First-principles data

hexagonal TaCrB4 (space group P6/mmm, #191) by PBEsol => cell volume V (Z = 1) 49.66 Å³
trigonal ordered HgS0.5Se0.5 (space group P3m1, #156) by TPSS => cell volume V 115.7 Å³, number of atoms in the cell 4
RhVO4 (space group Cmmm) by r²SCAN => volume of the unit cell (Z = 2) 120.2 Å³
tetragonal LaAlO3 (space group I4/mcm, #140) by PBEsol => unit cell volume (Z = 4) 215.7 Å³, volume per atom 10.78 Å³
hexagonal Zr4SiC2S (space group P-6m2, #187) by HSE06 => unit cell volume 125.2 Å³, number of formula units Z 1
trigonal Pd6SiGe2 (space group P3, #143) by PBE => cell volume V (Z = 1) 136.8 Å³, volume per atom 15.20 Å³
monoclinic La2SbO5 (space group Pc, #7) by r²SCAN+rVV10 => conventional cell volume 463.4 Å³, number of formula units Z 4
orthorhombic MgGeN2 by r²SCAN => conventional cell volume 188.2 Å³, number of atoms in the cell 16
orthorhombic TaMoO4 (space group Cmmm, #65) by r²SCAN+U => cell volume (Z = 2) 143.9 Å³
trigonal Ag8CuBi3 (space group P3m1, #156) by SevenNet-0 (machine-learned potential) => unit cell volume 262.6 Å³, number of atoms in the cell 12
trigonal TaNbCN (space group P3m1, #156) by revPBE => cell volume (4 atoms) 55.45 Å³
Ho2Co2GeC (space group Immm) by r²SCAN => unit cell volume 199.0 Å³, number of atoms in the cell 12
orthorhombic Fe2CoNi (space group Pmmm, #47) by EAM (force field) => conventional cell volume 45.47 Å³, number of atoms in the cell 4
monoclinic BaBiPo2Te (space group P2_1/m, #11) by rev-vdW-DF2 => conventional cell volume 377.7 Å³, number of formula units Z 2, volume per atom 37.77 Å³
LiH2N (space group P-421m) by vdW-DF-C09 => unit-cell volume 56.66 Å³, number of atoms in the cell 8
monoclinic Sc3Au2Al4 (space group C2/m, #12) by PBEsol => volume of the conventional unit cell (18 atoms) 321.4 Å³
MnUO4 (space group Cmmm) by r²SCAN+U => unit cell volume (12 atoms) 157.3 Å³
tetragonal Ti8Mo2NiPd (space group I4/mmm, #139) by PBEsol => unit cell volume 366.3 Å³, number of formula units Z 2, volume per atom 15.26 Å³
trigonal Li13Sn5 (space group P-3m1, #164) by r²SCAN => unit cell volume (Z = 1) 324.0 Å³, volume per atom 18.00 Å³
trigonal NaSi (space group P3m1, #156) by LDA => volume of the unit cell (Z = 2) 99.06 Å³
orthorhombic In2NAs (space group Pmc2_1, #26) by WC => cell volume V (8 atoms) 171.4 Å³
TaGeSi (space group I4mm) by HSE06 => conventional cell volume (Z = 2) 91.52 Å³, volume per atom 15.25 Å³
monoclinic TiO(SO4) (space group Cc, #9) by r²SCAN+D4 => cell volume 331.0 Å³, number of atoms in the cell 28
Ca3Zr5O13 (space group P-1) by r²SCAN => cell volume V 567.0 Å³, number of atoms in the cell 42